Tm8CoIn3 (space group P63mc) / GGA-PBE / unit cell volume (24 atoms) 627.6 Å³
rhombohedral Ca₂IrNi (space group R3m, rhombohedral) / r2SCAN+rVV10 / unit cell volume (hexagonal axes) 317.6 Å³ / number of formula units Z 3
CaF2-type cobalt disilicide / GFN1-xTB (tight binding) / unit cell volume 164.1 Å³ / number of atoms in the cell 12
Ga4TeSe2S (space group Cm) / DFT-LDA / unit cell volume (16 atoms) 352.5 Å³ / volume per atom 22.03 Å³
cubic BiLi₁₂Sb₃ (space group Pm-3m, cubic) / GGA-PBEsol / unit cell volume 278.2 Å³ / number of atoms in the cell 16
BaCo2TaO6 (space group P1) / r2SCAN+U / volume of the conventional unit cell 149.0 Å³ / number of atoms in the cell 10 / volume per atom 14.90 Å³
La4GeS2 (space group Cmcm) / r²SCAN / unit cell volume (28 atoms) 811.2 Å³ / volume per atom 28.97 Å³
monoclinic C₃Hf₂Zr (space group P2₁/m, monoclinic) / MACE-MPA-0 (machine-learned potential) / unit cell volume 153.5 Å³ / number of atoms in the cell 12
orthorhombic Al₃AsNP (space group Imm2, orthorhombic) / r²SCAN / cell volume (12 atoms) 204.8 Å³ / volume per atom 17.07 Å³
rhombohedral C₃Ge₄NbSi₆ (space group R3m, rhombohedral) / GFN1-xTB (tight binding) / cell volume V (hexagonal axes) 733.8 Å³ / number of atoms in the cell 42
cubic Os₂Y (space group Fd-3m, cubic) / GGA-PBE / unit cell volume 435.4 Å³ / number of atoms in the cell 24
cubic tristrontium tungstate (space group Fm-3m, cubic) / GGA-PBEsol / volume of the unit cell (40 atoms) 609.0 Å³